Zr3O (P6322) was studied in phonons alone in r2SCAN, at 300 K, where its electron MFP at 300 K (r²SCAN, incl. SOC correction if any) equals 2.3 nm and its r2SCAN electron-phonon resistivity at 300 K, SOC-corrected where applicable equals 111.77 uOhm cm.